tetragonal yttrium disilicide by r2SCAN+SOC → cell volume V 230.2 Å³, number of formula units Z 4
UPaCs2O6 [Fm-3m] by r2SCAN → unit cell volume (40 atoms) 684.8 Å³
Sn7AlO16 [Immm] by r2SCANh → cell volume V (48 atoms) 558.2 Å³
FeCr2 [Cmcm] by PET-OMat-S (machine-learned potential) → unit cell volume 137.1 Å³, number of atoms in the cell 12